Calculated properties

We ran DFT-r2SCAN on Ba2Zn3Ga (Cm) and found that its elastic stiffness C46 is 6.3 GPa.
We ran MS-B86bl on TiRh7 (Fm-3m) (+2% biaxial strain in the (110) plane, other dimensions held) and found that its calculated band-gap energy is 0.0 eV.
When Ba2OsHO6 (Cm) is calculated with HSE12s (remark: not the ground state; doubtful), the calculated max. energy gap near EF is 1.673 eV.
We ran DFT-r2SCAN on the (310) facet of antiperovskite Ca3GeN and found that its surface formation energy is 0.9 J/m2.
When Li4CdN2 (R-3m) is calculated with DD-r2SCANH, the calculated smallest direct gap is 2.822 eV.
When B2 lead(II) selenide is calculated with r2SCAN+rVV10, the elastic stiffness C11 is 117 GPa, the elastic stiffness C12 is 27.9 GPa and the elastic stiffness C44 is 7.7 GPa.
When CeHo3S6 (P2_1/m) (at 300 K) is calculated with DFT-r2SCAN, the median heat-carrier MFP is 39 nm, the median heat-carrier speed is 2.2 km s⁻¹ and the median lifetime of heat-carrying phonons is 18 ps.
We ran DFT-HSE06 on CaMg5As4 (P-3m1) (-3% biaxial strain in the (10-10) plane) (remark: without LO-TO splitting) and found that its highest Γ-point phonon frequency is 303 cm^-1.
When Ru_Mo in 2H-molybdenum(IV) selenide (P6_3/mmc) (1 in 8) is calculated with r2SCAN+D3(BJ)-ATM, the total spin moment ms of the cell is 1.972 μ_B and the largest local magnetic moment (spin contribution) is 0.688 μ_B.
We ran HSE06+BSE on tetrafluoroethene (P2_1/c) (at 2 GPa) and found that its Eb^exc of the direct-exciton ground state is 4.066 eV, its energy of the first bright exciton is 4.493 eV and its real part of the complex refractive index at 589 nm with excitonic effects is 1.557.
When CuAlI2Br2 (C2) is calculated with r2SCAN+rVV10, the Br 4p-band center vs. VBM (occupied states) is -3.39 eV.
When Fm-3m Au(111) on Pnma LaInO3(110) is calculated with r2SCAN+rVV10, the shortest nearest-neighbour distance across the interface is 2.20 Å and the interfacial dipole is 1.42 eV.